| Formula | Symmetry | Functional | Result |
|---|---|---|---|
| orthorhombic Sn2TiZr2Hf3 | Fmmm, no. 69 | DFT (LDA) | conventional cell volume 641.0 Å³; number of atoms in the cell 32 |
| orthorhombic TiNb2C3 | Immm, no. 71 | PET-OMat-S (machine-learned potential) | volume of the unit cell 132.6 Å³; number of atoms in the cell 12 |
| Co8P8Te5Se3 | P1 | r²SCAN+rVV10 | unit cell volume 382.6 Å³; number of atoms in the cell 24; volume per atom 15.94 Å³ |
| tetragonal ZnMg2N2 | I4/mmm, no. 139 | DFT-PBE | unit cell volume 123.1 Å³; number of atoms in the cell 10; volume per atom 12.31 Å³ |
| monoclinic PbSn3Ge4Si4 | Cm, no. 8 | MACE-MPA-0 (machine-learned potential) | unit-cell volume (24 atoms) 630.7 Å³ |
| rhombohedral HfNa8Si6O18 | R-3m, no. 166 | DFT (r2SCAN) | unit cell volume (hexagonal axes) 1206 Å³; number of formula units Z 3; volume per atom 12.18 Å³ |
| Ba2Zn2Al3 | C2/m | DFT (r2SCAN) | unit cell volume 390.9 Å³; number of atoms in the cell 14 |
| orthorhombic AuCs2As | Cmcm, no. 63 | hybrid DFT (HSE06) | cell volume (Z = 4) 603.4 Å³ |
| tetragonal Ru2MoMg | P4/mmm, no. 123 | DFT-PBEsol | cell volume V (4 atoms) 58.38 Å³ |
| cubic In2ZnSe4 | Fd-3m, no. 227 | DFT-PBEsol | unit cell volume 1369 Å³; number of formula units Z 8 |
| orthorhombic Ca3SiO | Imma, no. 74 | hybrid DFT (HSE06) | unit cell volume (Z = 4) 418.2 Å³; volume per atom 20.91 Å³ |
| HfGe | Pnma | PET-MAD-S 1.6 (machine-learned potential) | unit cell volume (Z = 4) 145.2 Å³ |